{"compound": "rock-salt CdTe", "space_group": "Fm-3m", "method": "PBE", "unit cell volume (8 atoms) [Å³]": 228.0}
{"compound": "LuCl3", "space_group": "Fm-3m", "method": "r2SCAN+rVV10", "unit cell volume [Å³]": 313.0, "number of formula units Z": 4, "volume per atom [Å³]": 19.56}
{"compound": "monoclinic Pb4Hg4Se2Te3S3", "space_group": "Pm", "method": "PBEsol", "unit cell volume [Å³]": 436.5, "number of atoms in the cell": 16}
{"compound": "Ca4Cu5Sn3", "space_group": "Cm", "method": "r²SCAN", "unit cell volume [Å³]": 512.2, "number of formula units Z": 2}
{"compound": "columbite TiO2", "method": "LDA", "unit cell volume (12 atoms) [Å³]": 119.1}
{"compound": "MgCoGe", "space_group": "P4/nmm", "method": "PBEsol", "unit cell volume [Å³]": 90.36, "number of atoms in the cell": 6}
{"compound": "rhombohedral MgTe", "space_group": "R3m", "method": "PBEsol+D3(BJ)", "unit cell volume (hexagonal axes) [Å³]": 591.8, "number of formula units Z": 9}
{"compound": "rhombohedral Cd5S4Se", "space_group": "R3m", "method": "PBEsol", "unit cell volume (hexagonal axes, 30 atoms) [Å³]": 764.0}
{"compound": "cubic Rb2PtH6", "space_group": "Fm-3m", "method": "r²SCAN", "unit cell volume [Å³]": 615.2, "number of atoms in the cell": 36}
{"compound": "tetragonal V3W5Cu2", "space_group": "P4mm", "method": "r²SCAN", "unit cell volume (Z = 1) [Å³]": 141.7, "volume per atom [Å³]": 14.17}
{"compound": "tetragonal AgGaSiS4", "space_group": "I-4", "method": "r²SCAN", "unit cell volume [Å³]": 310.0, "number of atoms in the cell": 14, "volume per atom [Å³]": 22.14}
{"compound": "tetragonal ScInN2", "space_group": "P4/mmm", "method": "PET-OMAD-S+D3(BJ) (machine-learned potential)", "unit cell volume (4 atoms) [Å³]": 46.53}
{"compound": "trigonal Pb3Hg3S3TeSe2", "space_group": "P31m", "method": "PBEsol", "unit cell volume (Z = 1) [Å³]": 378.4}
{"compound": "monoclinic AgInSO5", "space_group": "C2/c", "method": "PBEsol", "unit cell volume [Å³]": 426.3, "number of atoms in the cell": 32}
{"compound": "Pb2SSe", "space_group": "P4/mmm", "method": "BLYP", "unit cell volume (4 atoms) [Å³]": 122.0}
{"compound": "monoclinic HfTh2O3I6", "space_group": "Cm", "method": "LDA", "unit cell volume (Z = 2) [Å³]": 616.4}
{"compound": "CuGaSeS", "space_group": "Cc", "method": "PBEsol+U", "unit cell volume (Z = 4) [Å³]": 317.3, "volume per atom [Å³]": 19.83}
{"compound": "orthorhombic Ag2CrO3", "space_group": "Pnna", "method": "PBE+U", "unit cell volume (Z = 4) [Å³]": 303.1}
{"compound": "V2RhCoGe2", "space_group": "Pmn21", "method": "r²SCAN", "unit cell volume (Z = 2) [Å³]": 161.2}
{"compound": "orthorhombic CoZn", "space_group": "Pmmn", "method": "PBEsol", "unit cell volume [Å³]": 46.73, "number of formula units Z": 2}
{"compound": "orthorhombic LaB2C6", "space_group": "Amm2", "method": "r²SCAN", "unit cell volume (Z = 2) [Å³]": 216.4, "volume per atom [Å³]": 12.02}
{"compound": "tetragonal HgCdTe2", "space_group": "P-4m2", "method": "PBE", "unit cell volume [Å³]": 145.2, "number of formula units Z": 1}
{"compound": "Sc2SiGeSe6", "space_group": "R3", "method": "PET-OMAD-S+D3(BJ) (machine-learned potential)", "unit cell volume (hexagonal axes) [Å³]": 667.6, "number of atoms in the cell": 30}
{"compound": "monoclinic Ge3Si2C", "space_group": "Cm", "method": "PBEsol", "unit cell volume [Å³]": 210.8, "number of formula units Z": 2}